Calculations on MgZnO2 (P-4m2) with rigid-ion Morse (force field) yield a conventional cell volume (8 atoms) of 95.08 Å³ and a volume per atom of 11.88 Å³. With r2SCAN+rVV10, we obtain for Rb2TeI6 (I4/m) a conventional cell volume (18 atoms) of 766.8 Å³ and a volume per atom of 42.60 Å³.